{"formula": "Ba2NbSi2", "sg": "Ibam", "xc": "r2SCAN+rVV10", "calculated density [g/cm^3]": 4.39, "E_compound − E_competing phases [meV per atom]": 238, "E_coh [eV/atom]": 4.53, "N(E_F) [per eV per atom]": 0.04}
{"formula": "CaGd2O4", "sg": "Pnma", "xc": "DFT-r2SCAN", "mean Ca on-site force constant [N/m]": 97, "mean Gd on-site force constant [N/m]": 241, "mean O on-site force constant [N/m]": 136}
{"formula": "InAs(100) contacted by Pt", "xc": "DFT-r2SCAN", "interface energy [J m⁻²]": -0.12}
{"formula": "Rb2KCl3", "sg": "Immm", "xc": "DFT-HSE06", "calculated band gap [eV]": 6.40}